hexagonal NdGa2(10-11) on TiO2(110) (P42/mnm); r²SCAN+rVV10 (remark: this method failed a lab check: work of separation); work of separation W_sep 1.35 J m-2
Cmcm ScSi(010) on Fm-3m TiN(100), fit 2; r²SCAN+rVV10; work of separation W_sep 1.45 J m-2; shortest nearest-neighbour distance across the interface 2.18 Å; work function of ScSi minus that of TiN -0.103 eV
body-centered tetragonal In(110) on tetragonal TaMoN(001); r²SCAN+rVV10; work of separation W_sep 1.26 J m-2; shortest nearest-neighbour distance across the interface 2.97 Å; work function of In minus that of TaMoN 1.49 eV
trigonal BaMg2Sb2(0001) on cubic GaAs(111)A, fit 2; r²SCAN+rVV10; work of separation W_sep 0.927 J m-2; shortest nearest-neighbour distance across the interface 2.74 Å; interface dipole potential -0.814 eV
Fm-3m Cs2SnCl6(111) on P63/mmc GaSe(0001); r²SCAN+rVV10; work of separation W_sep 0.22 J m-2; shortest nearest-neighbour distance across the interface 3.77 Å; interface dipole potential -0.09 eV
tetragonal BaTiO3(100) on tetragonal ThOSe(001); r²SCAN+rVV10; work of separation W_sep 0.690 J m-2; shortest nearest-neighbour distance across the interface 2.77 Å; interface dipole potential 0.860 eV
B2 TbMg(110) on cubic CdF2(110); r²SCAN+rVV10 (remark: this method failed a lab check: work of separation); work of separation W_sep 3.48 J m-2
hexagonal Mg(0001) on hexagonal Co(0001), fit 2; r²SCAN+rVV10; work of separation W_sep 2.61 J m-2; shortest nearest-neighbour distance across the interface 2.51 Å; work function of Mg minus that of Co -1.19 eV
orthorhombic BaSiN2(010) on orthorhombic Au2O3(010); r²SCAN+rVV10; work of separation W_sep 1.60 J m-2; shortest nearest-neighbour distance across the interface 2.60 Å; interface dipole potential -5.02 eV
bcc Mo(110) on monoclinic Hf2Te(001); r²SCAN+rVV10; work of separation W_sep 2.53 J m-2; shortest nearest-neighbour distance across the interface 2.73 Å; work function of Mo minus that of Hf2Te 1.24 eV
orthorhombic CuTe(001) on cubic ZnSe(110); r²SCAN+rVV10 (remark: this method failed a lab check: work of separation); work of separation W_sep 0.265 J m-2
tetragonal BiOI(001) on cubic CdTe(100); r²SCAN+rVV10; work of separation W_sep 0.19 J m-2; shortest nearest-neighbour distance across the interface 3.47 Å